{"formula": "FeCoPt", "sg": "Imm2", "xc": "PBE", "unit cell volume [Å³]": 234.2, "number of atoms in the cell": 18}
{"formula": "ZnAlSbSe", "sg": "R3m", "xc": "r2SCAN+D3(BJ)-ATM", "unit cell volume (hexagonal axes) [Å³]": 310.8, "number of atoms in the cell": 12, "volume per atom [Å³]": 25.90}
{"formula": "MgPb2SnTe3S", "sg": "Pm", "xc": "r2SCAN+rVV10", "conventional cell volume (Z = 1) [Å³]": 243.7, "volume per atom [Å³]": 30.46}
{"formula": "WCu", "sg": "P4/mmm", "xc": "PBE", "conventional cell volume [Å³]": 28.05, "number of atoms in the cell": 2, "volume per atom [Å³]": 14.03}
{"formula": "palladium thiophosphate (Pd3P2S8)", "sg": "P-3m1", "xc": "PBE", "cell volume V [Å³]": 347.2, "number of atoms in the cell": 13, "volume per atom [Å³]": 26.71}
{"formula": "Pb2NbSnO6", "sg": "P4/mmm", "xc": "PBEsol", "unit cell volume [Å³]": 135.4, "number of atoms in the cell": 10, "volume per atom [Å³]": 13.54}
{"formula": "MnFePt6", "sg": "P4/mmm", "xc": "PBEsol", "volume of the conventional unit cell [Å³]": 115.3, "number of formula units Z": 1}
{"formula": "Au2TiAl", "sg": "Fm-3m", "xc": "LDA", "unit cell volume [Å³]": 253.9, "number of atoms in the cell": 16}
{"formula": "CoPt2Cu3", "sg": "Pmmm", "xc": "OFR2", "volume of the conventional unit cell (6 atoms) [Å³]": 75.74}
{"formula": "Li2AgI3", "sg": "Cmc21", "xc": "PBEsol", "unit cell volume [Å³]": 775.1, "number of formula units Z": 4}
{"formula": "RhSn", "sg": "P213", "xc": "LDA", "unit-cell volume [Å³]": 132.3, "number of formula units Z": 4, "volume per atom [Å³]": 16.54}
{"formula": "MgAg2Cu", "sg": "I4/mmm", "xc": "HSE06", "unit cell volume (8 atoms) [Å³]": 131.6}